Simulation summary

Within PBE+D3(BJ), zinc-blende CdSe is found to have a conventional cell volume of 226.1 Å³ and a number of atoms in the cell of 8.

monoclinic Ni3IrPt2 [C2/m, #12] was studied in r2SCAN, where its conventional cell volume (Z = 2) equals 157.8 Å³ and its volume per atom equals 13.15 Å³.

triclinic K2SeSO8 [P1, #1] was studied in BEEF-vdW, where its conventional cell volume equals 209.5 Å³ and its number of formula units Z equals 1.

Within r2SCAN, ZrAgGa2 [P4/mmm] is found to have a conventional cell volume (4 atoms) of 70.03 Å³.

Within r2SCAN, LT-TiPtGe is found to have a conventional cell volume of 210.4 Å³, a number of atoms in the cell of 12 and a volume per atom of 17.53 Å³.

Within HSE06, TiSi2C3 [P3m1] is found to have a conventional cell volume of 66.96 Å³ and a number of formula units Z of 1.

Within r2SCAN0, Sr2ZrO4 [Pbca] is found to have a conventional cell volume of 426.2 Å³ and a number of formula units Z of 4.

Within PET-OMat-S (machine-learned potential), rhombohedral Bi [R-3m, #166] is found to have a conventional cell volume (hexagonal axes) of 219.9 Å³ and a number of atoms in the cell of 6.

Within r2SCAN, rhombohedral Hf3Zr3AlGe [R-3, #148] is found to have a conventional cell volume (hexagonal axes) of 984.4 Å³ and a number of formula units Z of 6.

Within HSE06, tetragonal Sr2Pd3CuBi4 [P-4m2, #115] is found to have a conventional cell volume of 253.4 Å³, a number of formula units Z of 1 and a volume per atom of 25.34 Å³.

orthorhombic GaAlB2As4 [Amm2, #38] was studied in PET-OMAD-S (machine-learned potential), where its conventional cell volume (16 atoms) equals 286.8 Å³ and its volume per atom equals 17.93 Å³.

rhombohedral LaSn2NbO6 [R-3, #148] was studied in SevenNet-0 (machine-learned potential), where its conventional cell volume (hexagonal axes) equals 478.4 Å³ and its number of formula units Z equals 3.

CaNiO [P42/mmc] was studied in PBEsol, where its conventional cell volume equals 84.45 Å³, its number of formula units Z equals 2 and its volume per atom equals 14.08 Å³.

tetragonal Pr2O2Te [I4/mmm, #139] was studied in r2SCAN (remark: doubtful: the cell isn't fully relaxed), where its conventional cell volume (Z = 2) equals 210.9 Å³.

cubic LiCaPd2H6 [Fm-3m, #225] was studied in PBEsol, where its conventional cell volume equals 367.6 Å³ and its number of formula units Z equals 4.

Within PBEsol, tetragonal Ba3Mg4La [P4/mmm, #123] is found to have a conventional cell volume (8 atoms) of 291.9 Å³.